First-principles data

Formula & Space group & Theory & Remark & Result \\
\hline
orthorhombic NdWN3 & Pna21 & HSEsol & - & unit-cell volume 245.4 Å³; number of atoms in the cell 20 \\
trigonal Se & P3121 & RPBE+D3 & - & unit-cell volume (3 atoms) 84.64 Å³ \\
cubic Fe4P & Pm-3m & PBEsol & - & unit-cell volume (5 atoms) 68.07 Å³ \\
rhombohedral RbNaGa2H8 & R-3 & r²SCAN & - & unit-cell volume (hexagonal axes) 546.8 Å³; number of atoms in the cell 36 \\
tetragonal Ag4OSe & P4mm & r²SCAN & - & unit-cell volume (Z = 1) 127.5 Å³; volume per atom 21.25 Å³ \\
monoclinic Cd4MgSTe2Se2 & C2/m & PBEsol & - & unit-cell volume 466.6 Å³; number of formula units Z 2 \\
monoclinic HfTa2MoW2C6 & Pm & PBEsol & - & unit-cell volume (Z = 1) 129.2 Å³ \\
orthorhombic Hg4SSe2Te & Amm2 & PBEsol & - & unit-cell volume 469.0 Å³; number of formula units Z 2 \\
Ra4SrTe5 & R-3m & PBEsol & - & unit-cell volume (hexagonal axes, Z = 3) 1308 Å³ \\
tetragonal B2AsN & P-4m2 & PBEsol & - & unit-cell volume 37.81 Å³; number of formula units Z 1 \\
monoclinic Y3Sc2InN6 & Cm & PBE & - & unit-cell volume 323.3 Å³; number of atoms in the cell 24 \\
rhombohedral AuAg & R-3m & EAM (force field) & - & unit-cell volume (hexagonal axes) 203.4 Å³; number of formula units Z 6 \\
triclinic Rb2PtGe2 & P-1 & r2SCAN+rVV10 & - & unit-cell volume 290.0 Å³; number of atoms in the cell 10 \\
1T-TiTe2 & P-3m1 & vdW-DF3-opt2 & - & unit-cell volume 78.87 Å³; number of formula units Z 1 \\
Ti3V3Pt2 & R32 & r²SCAN & - & unit-cell volume (hexagonal axes, 24 atoms) 354.2 Å³ \\
trigonal In3Ga4BP8 & P3m1 & r²SCAN & - & unit-cell volume 339.1 Å³; number of atoms in the cell 16; volume per atom 21.19 Å³ \\
tetragonal CaHfNi2 & P4/mmm & mBEEF & - & unit-cell volume (4 atoms) 71.56 Å³ \\
monoclinic HfTaSeTe3 & Pm & rVV10 & - & unit-cell volume (6 atoms) 169.7 Å³ \\
Zr4Zn3AgIn4 & Imm2 & PBEsol & - & unit-cell volume 461.7 Å³; number of atoms in the cell 24 \\
tetragonal CaAu4Hg2 & I4/mmm & r²SCAN & - & unit-cell volume (14 atoms) 293.6 Å³ \\
rhombohedral Na5Ge2 & R-3m & PBEsol & - & unit-cell volume (hexagonal axes, Z = 3) 493.4 Å³ \\
tetragonal TaWB2O8 & I-4m2 & r²SCAN & - & unit-cell volume (Z = 2) 212.6 Å³ \\
orthorhombic Pr3O4Br & Cmcm & HSE06 & - & unit-cell volume 648.0 Å³; number of formula units Z 4 \\
tetragonal Mn2Fe3Pt2Ni3 & P4/mmm & PBEsol & not the ground state & unit-cell volume (10 atoms) 122.3 Å³ \\
rhombohedral Bi2TeI & R-3m & PBE+D3(BJ) & - & unit-cell volume (hexagonal axes, Z = 6) 878.6 Å³ \\
chalcopyrite CuAlTe2 & - & SevenNet-0 (machine-learned potential) & - & unit-cell volume (16 atoms) 447.3 Å³ \\
Li3IrO4 & C2/m & r²SCAN & - & unit-cell volume (16 atoms) 143.8 Å³ \\
trigonal LiHfSe2 & P-3m1 & SCAN+rVV10 & - & unit-cell volume 77.12 Å³; number of atoms in the cell 4; volume per atom 19.28 Å³ \\
cubic AlIn3N4 & Pm-3m & PBE & - & unit-cell volume 96.66 Å³; number of formula units Z 1 \\
orthorhombic In3AlP2Sb2 & Amm2 & PBEsol & - & unit-cell volume 453.8 Å³; number of formula units Z 2 \\
B32 LiGa & - & MACE-MPA-0 (machine-learned potential) & - & unit-cell volume 242.8 Å³; number of formula units Z 8 \\
cotunnite-type PbBr2 & Pnma & r2SCAN+rVV10 & - & unit-cell volume (Z = 4) 363.5 Å³; volume per atom 30.29 Å³ \\